Calculated properties

Within r2SCAN + spin-orbit coupling, holes in In2Te2S (Imm2) is found to have a highest power factor over relaxation time (300 K) of 10 ×10¹⁰ W/(m K² s), a highest power factor over relaxation time (600 K) of 33 ×10¹⁰ W/(m K² s) and a highest power factor over relaxation time (900 K) of 54 ×10¹⁰ W/(m K² s).
Conduction-band electrons in AgCuIn<sub>2</sub>S<sub>4</sub> (I-4, tetragonal) was studied in r2SCAN + spin-orbit coupling (remark: The undoped crystal's own electrons and holes change the coefficient by 10 μV/K or more up to 10¹⁸ per cm³ at 600 K and up to 10¹⁹ at 900 K, and the second set's often at heavier doping and lower temperature too. Those values hang on the gap, and on giving electrons and holes the same relaxation time. r2SCAN usually makes a gap too narrow. HSE06 gives these bands a gap of 1.26 eV), where its highest power factor over relaxation time (300 K) equals 1.2 ×10¹⁰ W/(m K² s), its highest power factor over relaxation time (600 K) equals 3.3 ×10¹⁰ W/(m K² s) and its highest power factor over relaxation time (900 K) equals 6.2 ×10¹⁰ W/(m K² s).
Within HSE06 + spin-orbit coupling, conduction-band electrons in orthorhombic ZnTa<sub>2</sub>O<sub>6</sub> is found to have a highest power factor over relaxation time (300 K) of 7.3 ×10¹⁰ W/(m K² s), a highest power factor over relaxation time (600 K) of 17 ×10¹⁰ W/(m K² s) and a highest power factor over relaxation time (900 K) of 26 ×10¹⁰ W/(m K² s).
Within HSE06 + spin-orbit coupling, conduction-band electrons in Mg<sub>2</sub>Ga<sub>2</sub>Se<sub>5</sub> (P-3m1, trigonal) is found to have a highest power factor over relaxation time (with a coefficient of at least 100 microvolt per K, 900 K) of 8.1 ×10¹⁰ W/(m K² s).
P-type transport in In<sub>2</sub>P<sub>2</sub>O<sub>7</sub> (P2<sub>1</sub>/c, monoclinic) was studied in HSE06 + spin-orbit coupling (remark: The holes are so heavy that they may hop rather than move in bands, which the calculation assumes), where its highest power factor over relaxation time (300 K) equals 6.5 ×10¹⁰ W/(m K² s), its highest power factor over relaxation time (600 K) equals 10 ×10¹⁰ W/(m K² s) and its highest power factor over relaxation time (900 K) equals 12 ×10¹⁰ W/(m K² s).
Within r2SCAN + spin-orbit coupling, p-type transport in Mg(AsF<sub>6</sub>)<sub>2</sub> (P-1, triclinic) (remark: The holes are so heavy that they may hop rather than move in bands, which the calculation assumes) is found to have a highest power factor over relaxation time (300 K) of 6.1 ×10¹⁰ W/(m K² s), a highest power factor over relaxation time (600 K) of 5.9 ×10¹⁰ W/(m K² s) and a highest power factor over relaxation time (900 K) of 5.2 ×10¹⁰ W/(m K² s).
P-type transport in tetradymite-type Sb<sub>2</sub>Te<sub>2</sub>Se was studied in r2SCAN + spin-orbit coupling (remark: The undoped crystal's own electrons and holes change the coefficient by 10 μV/K or more up to 10¹⁸ per cm³ at 300 K, up to 10¹⁹ at 600 K and up to 10²⁰ at 900 K, and the second set's often at heavier doping and lower temperature too. Those values hang on the gap, and on giving electrons and holes the same relaxation time. r2SCAN usually makes a gap too narrow. HSE06 gives these bands a gap of 0.03 eV), where its highest power factor over relaxation time (300 K) equals 22 ×10¹⁰ W/(m K² s), its highest power factor over relaxation time (600 K) equals 51 ×10¹⁰ W/(m K² s) and its highest power factor over relaxation time (900 K) equals 81 ×10¹⁰ W/(m K² s).
Within r2SCAN + spin-orbit coupling, holes in AgCuZrTe3 (C2/m) (remark: The undoped crystal's own electrons and holes change the coefficient by 10 μV/K or more up to 10¹⁸ per cm³ at 300 K, up to 10¹⁹ at 600 K and up to 10²⁰ at 900 K, and the second set's often at heavier doping and lower temperature too. Those values hang on the gap, and on giving electrons and holes the same relaxation time. r2SCAN usually makes a gap too narrow. HSE06 gives these bands a gap of 0.54 eV) is found to have a highest power factor over relaxation time (with a coefficient of at least 100 microvolt per K, 300 K) of 3.6 ×10¹⁰ W/(m K² s) and a highest power factor over relaxation time (with a coefficient of at least 100 microvolt per K, 600 K) of 13 ×10¹⁰ W/(m K² s).
Within HSE06 + spin-orbit coupling, p-type transport in Y<sub>2</sub>SnTe<sub>4</sub> (C2/m, monoclinic) is found to have a highest power factor over relaxation time (300 K) of 3.5 ×10¹⁰ W/(m K² s), a highest power factor over relaxation time (600 K) of 12 ×10¹⁰ W/(m K² s) and a highest power factor over relaxation time (900 K) of 23 ×10¹⁰ W/(m K² s).
Within HSE06 + spin-orbit coupling, conduction-band electrons in AgRhSe<sub>2</sub> (R-3m, rhombohedral) is found to have a highest power factor over relaxation time (300 K) of 13 ×10¹⁰ W/(m K² s), a highest power factor over relaxation time (600 K) of 37 ×10¹⁰ W/(m K² s) and a highest power factor over relaxation time (900 K) of 69 ×10¹⁰ W/(m K² s).
Within HSE06 + spin-orbit coupling, conduction-band electrons in B3 ZnO is found to have a highest power factor over relaxation time (300 K) of 2.0 ×10¹⁰ W/(m K² s), a highest power factor over relaxation time (600 K) of 5.6 ×10¹⁰ W/(m K² s) and a highest power factor over relaxation time (900 K) of 10 ×10¹⁰ W/(m K² s).
Within r2SCAN + spin-orbit coupling, conduction-band electrons in TlHP<sub>2</sub>O<sub>7</sub> (P2<sub>1</sub>/c, monoclinic) is found to have a highest power factor over relaxation time (300 K) of 3.1 ×10¹⁰ W/(m K² s), a highest power factor over relaxation time (600 K) of 8.3 ×10¹⁰ W/(m K² s) and a highest power factor over relaxation time (900 K) of 14 ×10¹⁰ W/(m K² s).
Within r2SCAN + spin-orbit coupling, conduction-band electrons in stannite Cu<sub>2</sub>ZnGeTe<sub>4</sub> (remark: The undoped crystal's own electrons and holes change the coefficient by 10 μV/K or more up to 10²⁰ per cm³ at 300 K, up to 10²⁰ at 600 K and up to 10²⁰ at 900 K, and the second set's often at heavier doping and lower temperature too. Those values hang on the overlap, and on giving electrons and holes the same relaxation time. r2SCAN can close a real gap. HSE06 gives these bands a gap of 0.22 eV) is found to have a highest power factor over relaxation time (300 K) of 3.1 ×10¹⁰ W/(m K² s), a highest power factor over relaxation time (600 K) of 12 ×10¹⁰ W/(m K² s) and a highest power factor over relaxation time (900 K) of 19 ×10¹⁰ W/(m K² s).
Conduction-band electrons in Cu<sub>2</sub>WO<sub>4</sub> (P-1, triclinic) was studied in HSE06 + spin-orbit coupling (remark: The electrons are so heavy that they may hop rather than move in bands, which the calculation assumes), where its highest power factor over relaxation time (300 K) equals 7.0 ×10¹⁰ W/(m K² s), its highest power factor over relaxation time (600 K) equals 10 ×10¹⁰ W/(m K² s) and its highest power factor over relaxation time (900 K) equals 11 ×10¹⁰ W/(m K² s).
Conduction-band electrons in 3R beta-CuSCN was studied in r2SCAN + spin-orbit coupling, where its highest power factor over relaxation time (300 K) equals 31 ×10¹⁰ W/(m K² s), its highest power factor over relaxation time (600 K) equals 67 ×10¹⁰ W/(m K² s) and its highest power factor over relaxation time (900 K) equals 89 ×10¹⁰ W/(m K² s).
Within HSE06 + spin-orbit coupling, p-type transport in CaYCuTe<sub>3</sub> (P2<sub>1</sub>/m, monoclinic) is found to have a highest power factor over relaxation time (with a coefficient of at least 100 microvolt per K, 300 K) of 6.3 ×10¹⁰ W/(m K² s).
Within HSE06 + spin-orbit coupling, p-type transport in LaAgOTe (P4/nmm, tetragonal) is found to have a highest power factor over relaxation time (with a coefficient of at least 100 microvolt per K, 300 K) of 3.5 ×10¹⁰ W/(m K² s) and a highest power factor over relaxation time (with a coefficient of at least 100 microvolt per K, 600 K) of 12 ×10¹⁰ W/(m K² s).
Within HSE06 + spin-orbit coupling, holes in α-B (R-3m) is found to have a highest power factor over relaxation time (300 K) of 4.6 ×10¹⁰ W/(m K² s), a highest power factor over relaxation time (600 K) of 15 ×10¹⁰ W/(m K² s) and a highest power factor over relaxation time (900 K) of 30 ×10¹⁰ W/(m K² s).
Electrons in Ba2Sc2O5 (P4/mmm) was studied in HSE06 + spin-orbit coupling, where its highest power factor over relaxation time (300 K) equals 3.5 ×10¹⁰ W/(m K² s), its highest power factor over relaxation time (600 K) equals 9.7 ×10¹⁰ W/(m K² s) and its highest power factor over relaxation time (900 K) equals 17 ×10¹⁰ W/(m K² s).
Within r2SCAN + spin-orbit coupling, p-type transport in La<sub>3</sub>Cu<sub>3</sub>Sb<sub>4</sub> (I-43d, cubic) (remark: The undoped crystal's own electrons and holes change the coefficient by 10 μV/K or more up to 10¹⁹ per cm³ at 600 K and up to 10²⁰ at 900 K, and the second set's often at heavier doping and lower temperature too. Those values, of which some even have their sign reversed, hang on the gap, and on giving electrons and holes the same relaxation time. r2SCAN usually makes a gap too narrow. HSE06 gives these bands a gap of 0.40 eV) is found to have a highest power factor over relaxation time (300 K) of 8.8 ×10¹⁰ W/(m K² s), a highest power factor over relaxation time (600 K) of 21 ×10¹⁰ W/(m K² s) and a highest power factor over relaxation time (900 K) of 33 ×10¹⁰ W/(m K² s).
Within r2SCAN + spin-orbit coupling, p-type transport in Sr<sub>3</sub>Ga<sub>3</sub>SbSi<sub>2</sub>O<sub>14</sub> (P321, trigonal) (remark: The holes are so heavy that they may hop rather than move in bands, which the calculation assumes) is found to have a highest power factor over relaxation time (300 K) of 9.7 ×10¹⁰ W/(m K² s), a highest power factor over relaxation time (600 K) of 11 ×10¹⁰ W/(m K² s) and a highest power factor over relaxation time (900 K) of 11 ×10¹⁰ W/(m K² s).
Within r2SCAN + spin-orbit coupling, holes in elpasolite Cs2LiYCl6 (Fm-3m) is found to have a highest power factor over relaxation time (300 K) of 27 ×10¹⁰ W/(m K² s), a highest power factor over relaxation time (600 K) of 43 ×10¹⁰ W/(m K² s) and a highest power factor over relaxation time (900 K) of 50 ×10¹⁰ W/(m K² s).
P-type transport in Cu<sub>2</sub>MgGeTe<sub>4</sub> (I-42m, tetragonal) was studied in r2SCAN + spin-orbit coupling (remark: The undoped crystal's own electrons and holes change the coefficient by 10 μV/K or more up to 10¹⁸ per cm³ at 300 K, up to 10¹⁹ at 600 K and up to 10²⁰ at 900 K, and the second set's often at heavier doping and lower temperature too. Those values hang on the gap, and on giving electrons and holes the same relaxation time. r2SCAN usually makes a gap too narrow. HSE06 gives these bands a gap of 0.71 eV), where its highest power factor over relaxation time (300 K) equals 5.0 ×10¹⁰ W/(m K² s), its highest power factor over relaxation time (600 K) equals 18 ×10¹⁰ W/(m K² s) and its highest power factor over relaxation time (900 K) equals 36 ×10¹⁰ W/(m K² s).
Within r2SCAN + spin-orbit coupling, electrons in Cu2HgSiTe3Se (Cm) (remark: The undoped crystal's own electrons and holes change the coefficient by 10 μV/K or more up to 10¹⁸ per cm³ at 300 K, up to 10¹⁹ at 600 K and up to 10¹⁹ at 900 K, and the second set's often at heavier doping and lower temperature too. Those values hang on the gap, and on giving electrons and holes the same relaxation time. r2SCAN usually makes a gap too narrow. HSE06 gives these bands a gap of 0.59 eV) is found to have a highest power factor over relaxation time (with a coefficient of at least 100 microvolt per K, 300 K) of 1.8 ×10¹⁰ W/(m K² s), a highest power factor over relaxation time (with a coefficient of at least 100 microvolt per K, 600 K) of 7.3 ×10¹⁰ W/(m K² s) and a highest power factor over relaxation time (with a coefficient of at least 100 microvolt per K, 900 K) of 20 ×10¹⁰ W/(m K² s).
P-type transport in Ba<sub>3</sub>CrO<sub>6</sub> (Cmc2<sub>1</sub>, orthorhombic) was studied in HSE06 + spin-orbit coupling, where its highest power factor over relaxation time (300 K) equals 11 ×10¹⁰ W/(m K² s), its highest power factor over relaxation time (600 K) equals 13 ×10¹⁰ W/(m K² s) and its highest power factor over relaxation time (900 K) equals 14 ×10¹⁰ W/(m K² s).
Within r2SCAN + spin-orbit coupling, p-type transport in Hf<sub>2</sub>TiPd<sub>4</sub>As<sub>4</sub> (Pm, monoclinic) (remark: The undoped crystal's own electrons and holes change the coefficient by 10 μV/K or more up to 10²⁰ per cm³ at 300 K, up to 10²¹ at 600 K and up to 10²¹ at 900 K, and the second set's often at heavier doping and lower temperature too. Those values hang on the overlap, and on giving electrons and holes the same relaxation time. r2SCAN can close a real gap. HSE06 gives these bands no gap) is found to have a highest power factor over relaxation time (300 K) of 5.6 ×10¹⁰ W/(m K² s), a highest power factor over relaxation time (600 K) of 8.8 ×10¹⁰ W/(m K² s) and a highest power factor over relaxation time (900 K) of 11 ×10¹⁰ W/(m K² s).
Conduction-band electrons in SrP<sub>3</sub> (C2/m, monoclinic) was studied in r2SCAN + spin-orbit coupling (remark: The undoped crystal's own electrons and holes change the coefficient by 10 μV/K or more up to 10¹⁸ per cm³ at 600 K and up to 10¹⁹ at 900 K, and the second set's often at heavier doping and lower temperature too. Those values hang on the gap, and on giving electrons and holes the same relaxation time. r2SCAN usually makes a gap too narrow. HSE06 gives these bands a gap of 0.96 eV), where its highest power factor over relaxation time (with a coefficient of at least 100 microvolt per K, 300 K) equals 7.6 ×10¹⁰ W/(m K² s).
Conduction-band electrons in Al<sub>5</sub>O<sub>3</sub>N<sub>3</sub> (Pmm2, orthorhombic) was studied in r2SCAN + spin-orbit coupling, where its highest power factor over relaxation time (with a coefficient of at least 100 microvolt per K, 600 K) equals 17 ×10¹⁰ W/(m K² s) and its highest power factor over relaxation time (with a coefficient of at least 100 microvolt per K, 900 K) equals 36 ×10¹⁰ W/(m K² s).
Conduction-band electrons in Sr<sub>2</sub>GaTaO<sub>6</sub> (I4/m, tetragonal) was studied in r2SCAN + spin-orbit coupling, where its highest power factor over relaxation time (with a coefficient of at least 100 microvolt per K, 300 K) equals 11 ×10¹⁰ W/(m K² s).
Conduction-band electrons in Ru<sub>2</sub>HfSi (Fm-3m, cubic) was studied in r2SCAN + spin-orbit coupling (remark: The undoped crystal's own electrons and holes change the coefficient by 10 μV/K or more up to 10¹⁸ per cm³ at 300 K, up to 10¹⁹ at 600 K and up to 10²⁰ at 900 K, and the second set's often at heavier doping and lower temperature too. Those values, of which some even have their sign reversed, hang on the gap, and on giving electrons and holes the same relaxation time. HSE06 gives these bands a gap of 0.80 eV), where its highest power factor over relaxation time (300 K) equals 39 ×10¹⁰ W/(m K² s), its highest power factor over relaxation time (600 K) equals 82 ×10¹⁰ W/(m K² s) and its highest power factor over relaxation time (900 K) equals 110 ×10¹⁰ W/(m K² s).
Electrons in geikielite (MgTiO3) (R-3) was studied in HSE06 + spin-orbit coupling, where its highest power factor over relaxation time (300 K) equals 30 ×10¹⁰ W/(m K² s), its highest power factor over relaxation time (600 K) equals 37 ×10¹⁰ W/(m K² s) and its highest power factor over relaxation time (900 K) equals 38 ×10¹⁰ W/(m K² s).
Conduction-band electrons in YbMgGa<sub>4</sub> (P-6m2, hexagonal) was studied in HSE06 + spin-orbit coupling, where its highest power factor over relaxation time (300 K) equals 2.7 ×10¹⁰ W/(m K² s), its highest power factor over relaxation time (600 K) equals 8.4 ×10¹⁰ W/(m K² s) and its highest power factor over relaxation time (900 K) equals 17 ×10¹⁰ W/(m K² s).